Computed values

GAM predicts that Ta4W (I4/m) has a volume of 18 Å³ per atom.

HSE06 + SOC predicts that valence-band holes in BeTe₄Zn₃ (P4̄3m) has a (PF/τ)_max (300 K) of 5.9 ×10¹⁰ W/(m K² s), a (PF/τ)_max (600 K) of 17 ×10¹⁰ W/(m K² s) and a (PF/τ)_max (900 K) of 32 ×10¹⁰ W/(m K² s).

r²SCAN+U predicts that K4Cu4OCl10 (C2/c) has a paramagnetic Curie–Weiss temperature of -53 K.

r²SCAN+rVV10 predicts that Hf2Zr3Ge2Sb2 (Cmcm) has a shear modulus of 82 GPa and a Young's modulus of 203 GPa.

r²SCAN+U predicts that CuMgO₇V₂ (P2/c) has a volume of 12 Å³ per atom.

r²SCAN+rVV10 gives Sb₄Sc₅Te (I4/m) a single-axis rms displacement u_rms (Sc, 298 K) of 0.094 Å, a single-axis rms displacement u_rms (Sb, 298 K) of 0.084 Å and a single-axis rms displacement u_rms (Te, 298 K) of 0.086 Å.

HSE06+D3 gives SSeSi (P2₁/c) a formation energy from the elements of -0.6 eV atom⁻¹.

r2SCAN meta-GGA predicts that LiCdBO3 (P-6) has a main component V_zz of the EFG tensor at Li of -0.033 ×10²¹ V/m², a lithium electric field gradient (EFG) asymmetry parameter of 0.65, a Li NQCC (absolute value) of 0.032 MHz, a highest Li NQR frequency of 0.017 MHz, a main component V_zz of the EFG tensor at Cd of -3.34 ×10²¹ V/m² and a cadmium electric field gradient (EFG) asymmetry parameter of 0.55.